Crystal & Symmetry & Case & experimental value & Functional & Result \\
\hline
cubic Mg$_{23}$La$_6$Si & Fm-3m & - & - & DFT-r2SCAN & energy above hull 0.0 meV/atom; cohesive energy 2.43 eV/atom; states at Fermi level 0.66 per eV per atom; unenhanced Sommerfeld coefficient 46.8 mJ/(mol K²); density 2.99 g/cm³ \\
rhombohedral Pt$_3$Mg$_4$ & R-3m & - & - & DFT-r2SCAN & energy above hull 41 meV/atom; cohesive energy 4.22 eV/atom; states at Fermi level 0.30 per eV per atom; unenhanced Sommerfeld coefficient 4.97 mJ/(mol K²); density 9.31 g/cm³; formation energy with spin-orbit coupling -0.766 eV/atom \\
tetragonal platinum(II) oxide (PtO) & - & - & - & DFT-r2SCAN & lowest optical phonon at the zone centre (negative if imaginary) 135.9 cm⁻¹; mean linear thermal expansion coefficient at 300 K 4.626 10⁻⁶/K; thermal expansion coefficient across the c axis at 300 K 3.650 10⁻⁶/K; thermal expansion coefficient along the c axis at 300 K 6.577 10⁻⁶/K; mean Grüneisen parameter at 300 K 1.179; heat capacity at constant pressure at 300 K 37.96 J/(mol K) \\
MgZrN2 & I41/amd & - & - & r²SCAN, harmonic & ratio of the lowest phonon gap's upper edge to its lower (1 if there is no gap) by r2SCAN 1; zero-point energy by r2SCAN 68.1 meV per atom; vibrational entropy at 298 K by r2SCAN 68.0 J/(mol K) \\
cubic SnCo$_7$ & Fm-3m & in the unit cell of Rh$_7$Sn & - & PBEsol+DMFT & electronic heat capacity coefficient γ 266.64 mJ/(mol K²) \\
trigonal InMoTaC & P-3m1 & - & - & PBEsol+DMFT & electronic heat capacity coefficient γ 5.360 mJ/(mol K²) \\
C40 niobium disilicide (NbSi2) & - & - & heat capacity = 64.6 J/(mol K) (298.15 K) & r²SCAN, quasi-harmonic to first order, at constant pressure, with the electrons' part, if any & heat capacity at constant pressure at 300 K by r2SCAN 66.0 J/(mol K) \\
monoclinic Ni$_3$PdPt$_2$ & P2/m & - & - & PBEsol+DMFT & electronic heat capacity coefficient γ 44.856 mJ/(mol K²) \\